monoclinic ULaCa2O6 (Pc)
functional: r2SCAN+U
energy above hull: 13 meV/atom
density: 6.15 g/cm³